Computed values

GeSiO4 [I41md], +1.5% biaxial strain in the (001) plane / PBEsol+D3(BJ) / energy difference ΔE with respect to the unstrained lattice: 4.901 meV atom⁻¹ / average in-plane stress (σ_xx + σ_yy)/2 (tensile > 0): 6.304 GPa
NaIn2PaTe4 [P2/m] / r2SCAN+rVV10 / principal component of the electric field gradient at the sodium site: -0.22 ×10²¹ V/m² / Na quadrupolar asymmetry parameter η_Q: 0.68 / absolute value of the nuclear quadrupole coupling constant of sodium: 0.541 MHz / highest nuclear quadrupole resonance frequency of sodium: 0.291 MHz
chalcopyrite magnesium germanium phosphide, nitrogen incorporated on the phosphorus sublattice, 1 out of 16 / DFT-HSE06 / calculated largest gap near E_F: 1.920 eV / calculated energy gap between occupied and unoccupied states: 1.920 eV; vs expt.: undoped MgGeP2 (sphalerite, F-43m): band gap = 2.0 eV
HgMn3STe3 [Amm2, #38], with the lattice vectors of HgZn3STe3 / DFT-r2SCAN / lowest optical-branch frequency at the BZ center (negative for an imaginary mode): 12.92 cm-1
HgAlBr4 [P-1, #2] / DFT-HSE06 / calculated smallest direct gap: 3.47 eV / calculated band gap with SOC: 3.30 eV / calculated min. direct gap (incl. SOC): 3.44 eV
ordered Ge0.25Si0.75 [P3m1, #156], at 8 GPa / PET-MAD-S 1.6 (machine-learned potential) / lattice thermal conductivity at 300 K, averaged over x, y and z: 91.42 W/(m·K) / 300 K lattice thermal conductivity (LTC) transverse to the c axis: 100.5 W/(m·K) / lattice thermal conductivity κ_L along c at 300 K: 73.32 W/(m·K) / Tr(κ_L)/3 at 300 K with zero isotopic mass variance: 104.5 W/(m·K); vs expt.: Ge0.25Si0.75 (alloy, amorphous): thermal conductivity = 0.76 W/(m K) (film, differential 3-omega), thermal conductivity = 0.76 W/(m K) (298 K, sputtered film, out-of-plane)
LiMgPdSn-type CrFeCoGe, (001)-plane biaxial strain: +0.8% / DFT-PBEsol / average DOS within approximately ±0.2 eV of the Fermi level: 0.744 states/eV per atom / average band velocity magnitude at E_F: 1.370 10⁵ m/s / spin polarization P close to the Fermi level: 98.22 % / maximum atom-resolved spin moment: 1.695 μB / MCA energy (positive for easy-axis anisotropy): -0.012 meV atom⁻¹ / MAE per unit volume (positive for easy-axis anisotropy): -0.175 MJ/m³
Mg2NiAu4 [I4/mmm, #139] / DFT-HSE06 / calculated E_gap: 0.00 eV
ZrCo4Pd [F-43m, #216] / DFT-r2SCAN / magnetic moment per atom: 1.05 μ_B/atom
Lu7Pt16Cu8Al [P4/mmm, #123] / DFT-r2SCAN / ΔE_f: -0.90 eV per atom
Y3Rh2Ge2 [Pbcm, #57] / DFT-r2SCAN / plasma frequency: 2.08 eV / v_F,rms: 2.50 ×10⁵ m/s / interconnect figure of merit ρλ: 30.8 ×10⁻¹⁶ Ω m² / smallest intraband plasma frequency: 1.61 eV / largest intraband plasma frequency: 2.77 eV / ρλ along the most favorable axis: 19.3 ×10⁻¹⁶ Ω m²
Cs3La3PuTe8 [R-3m, #166] / r2SCAN+rVV10 / average partial charge on cesium by Bader partitioning: 0.78 e / average partial charge on lanthanum by Bader partitioning: 1.76 e / average partial charge on plutonium by Bader partitioning: 1.66 e / average partial charge on tellurium by Bader partitioning: -1.16 e